At the r2SCAN+rVV10 level, Fm-3m Pt(100) on P42/mnm ZnF2(101), fit 4 (remark: this method failed a lab check: work of separation) shows a work per unit area to separate the interface into two free surfaces of 0.841 J m⁻². According to DD-RSH-CAM, interstitial H in 3R beta-CuSCN (space group R3m) has a (+1/0) level relative to the valence band maximum of 1.09 eV, a (+1/0) level's depth below the conduction band minimum of 3.60 eV, a (0/−1) level relative to the valence band maximum of 2.05 eV and a (0/−1) level's depth below the conduction band minimum of 2.64 eV. At the WC level, chlorine at the nitrogen position in indium nitride (InN) (1/18 substitution) (remark: doubtful: it includes the strain energy of another functional's geometry) shows a substitution energy E_sub of 0.6 eV. According to r²SCAN, orthorhombic ZrRhPdAg (space group Pmmm, No. 47) (in the ZrRhPdCu lattice) has a calculated band gap of 0.0 eV. At the r²SCAN level, BaMgO2 (space group Cmcm) (at 300 K) shows a lattice thermal conductivity along the a axis within a single 100 nm grain of 6.3 W/mK, an intragrain lattice thermal conductivity along b for a grain size of 100 nm of 3.1 W/mK and a lattice thermal conductivity along the c axis within a single 100 nm grain of 5.1 W/mK. At the r²SCAN level, triclinic V₅W₂Cr₂ (space group P1̄, No. 2) shows a bulk modulus K of 170 GPa. According to r2SCAN+rVV10 and r2SCAN, stannite Cu₂ZnSiTe₄ has a maximum TSM electromechanical coupling k² of 0.1 %, a largest effective e_31 of a substrate-clamped film of 0.10 C/m² and a largest piezoelectric energy harvesting (PEH) figure of merit of 0.1 GPa. At the r2SCAN+rVV10 level, CaSn2I6 (space group R-3m) shows a calculated band gap of 2.2 eV. At the r²SCAN level, orthorhombic NiPt₃ (space group Pmmn, No. 59) shows a Ni-site V_zz of 2.88 ×10²¹ V/m², a Ni quadrupolar asymmetry parameter η_Q of 0.02, a magnitude of the Ni quadrupole coupling constant of 11.3 MHz and a highest pure quadrupole resonance frequency of nickel of 5.64 MHz. At the SevenNet-l3i5 (machine-learned potential) level, trigonal In₂Te (space group P3̄m1, No. 164) (remark: doubtful: it relaxed to a cell whose proportions differ from the given one's by over 8%) shows a mean atomic volume of 33 Å³ per atom. At the r2SCAN+D3(BJ) level, monoclinic AsNS₂F₆ (space group C2/m, No. 12) shows a mean atomic volume of 15 Å³ per atom. At the r²SCAN level, tetragonal CaBiO₂I (space group I4mm, No. 107) shows a lowest optical-branch frequency at the BZ center (negative for an imaginary mode) of 50.04 cm^-1. According to r²SCAN, monoclinic ytterbium dioxide (YbO₂) (space group C2/m, No. 12) has a net magnetization of 0.0 μ_B/atom. At the r2SCAN+rVV10 level, FrCuCrTe3 (space group P21/m) shows a magnitude of the Cr spin magnetic moment with spin-orbit coupling of 3.09 μ_B and a spin contribution to the total magnetic moment with SOC of 2.70 μB per formula unit. According to r2SCAN+rVV10 with HSE06 band edges, O on Br's site in K2SeBr6 (space group P4/mnc) (site 4e at 0 0 0.24, in equilibrium with the phases into which the crystal would decompose) has a midgap formation energy of 0.63 eV. According to r2SCAN+rVV10, monoclinic C₆H₁₁BrO₂ (space group P2₁/c, No. 14) has a 4p-projected electron count per Br site in the occupied bands of 5.1 and a centre of gravity of the occupied Br 4p states with respect to the top of the valence band of -0.92 eV. According to HSE06, monoclinic AgGeSiP₃ (space group Cm, No. 8) has a calculated minimum direct band gap of 0.40 eV and a calculated fundamental gap including spin–orbit effects of 0.30 eV. At the r²SCAN level, hexagonal ZnIn₃Ga₃Ge₂ (space group P6̄2m, No. 189) shows a 3d-projected local density of states at the Fermi level per eV per zinc atom of 0.011, a 5s-projected local density of states at the Fermi level per eV per indium atom of 0.15, a 5p-projected local density of states at the Fermi level per eV per indium atom of 0.23, a 4s-projected local density of states at the Fermi level per eV per gallium atom of 0.13, a 4p-projected local density of states at the Fermi level per eV per gallium atom of 0.26 and a 4s-projected local density of states at the Fermi level per eV per germanium atom of 0.061. According to r²SCAN, tetragonal zinc gallium selenide (ZnGa₂Se₄) (space group P4̄2m, No. 111) has an effective mass of conduction electrons within the a–b plane of 0.17 m_0 and an electron effective mass m_e* along the c direction of 0.18 m_0. According to r²SCAN, the (10-11) surface of Ag2GaAlO4 (space group P-3m1) (ending in half a plane of Ga over O, from the bulk band edges) has a surface ionization energy of 5.1 eV. At the HSE06 level, triclinic MgFeV(P₂O₇)₂ (space group P1, No. 1) shows a calculated band gap of 2.4 eV. According to r²SCAN, orthorhombic Ir₆CuGa₅ (space group Cmmm, No. 65) has a C44 of 105 GPa, a C55 of 109 GPa and a C66 of 82.3 GPa. At the r²SCAN level, monoclinic Ba₂In₃Ge (space group Cm, No. 8) (remark: metallic, and in good metals electrons carry most of the heat) shows a B/G ratio of 1.74, a speed of sound (longitudinal) of 3.17 km s⁻¹, a v_t of 1.81 km s⁻¹, a mean acoustic wave velocity of 2.01 km s⁻¹, a Θ_D of 189 K and an amorphous limit of the lattice thermal conductivity of 0.38 W/mK. At the r2SCANh level, rhombohedral Li₂CaSn₂Te₄ (space group R3m, No. 160) shows a net magnetization of 0.0 μ_B/atom.